DFT results

r²SCAN+rVV10 run on BaAg2Pa2S7 (I4/mmm, no. 139) finished: mean Bader charge (Ag) = 0.46 e, mean Bader charge (Ba) = 1.58 e, mean Bader charge (Pa) = 2.33 e, mean Bader charge (S) = -1.02 e
DFT-r2SCAN run on Zr5MoZn4 (P4/mmm, no. 123) finished: mean Bader charge (Zr) = 1.11 e, mean Bader charge (Mo) = -1.26 e, mean Bader charge (Zn) = -1.07 e
DFT-r2SCAN run on YCuGa4 (Cmcm) finished: mean Bader charge (Y) = 1.61 e, mean Bader charge (Cu) = -0.55 e, mean Bader charge (Ga) = -0.27 e
r²SCAN+U run on MnAlO4 (I41md) finished: mean Bader charge (Mn) = 2.08 e, mean Bader charge (Al) = 2.60 e, mean Bader charge (O) = -1.17 e